Computed values

According to r²SCAN, PtNiHf2 [P2_1/m] has an energy of formation of -0.86 eV/atom. At the r²SCAN level, Al2Mn2ThSi [Cmmm] shows a density of 6.81 g/cm³, a cohesive energy of 4.46 eV/atom and a states at Fermi level of 0.573 per eV per atom. According to PBE, the (110) surface of Ta3Mo3N4 [P4mm] (6.5 Å film) has a surface energy of 2.10 J/m2. According to SevenNet-l3i5 (machine-learned potential), hexagonal nickel selenide has a lowest optical phonon at the zone centre (negative if imaginary) of 72.97 cm⁻¹. According to r²SCAN, CuLi7F9 [Fmm2] has a density of 3.15 g/cm³, an energy above competing phases of 31 meV/atom and a cohesive energy of 4.25 eV/atom. Measurements on unstrained PbSe (halite, Fm-3m) find a hole mass of 0.34 m_e. At the SCAN level, rock-salt lead selenide [Fm-3m] (+1.5% uniaxial strain parallel to [001]) shows a hole mass (harmonic mean over directions) of 0.129 m_e, an energy relative to the unstrained cell of 2.608 meV/atom and a uniaxial stress, positive in tension of 1.811 GPa. According to r²SCAN, ZrSi5N8 [R-3m] has a static permittivity of 22.8. At the r²SCAN level, In3Li2 [P4/mbm] shows a share of sunlight that a flat surface absorbs of 16 %, a plasmonic quality −ε1/ε2 at 300 nm of 3.05, a reflectance at 300 nm of 82 %, a transmittance of daylight through a film 10 nm thick of 18 % and a contrast of the reflectance between polarisations at 300 nm of 1 points.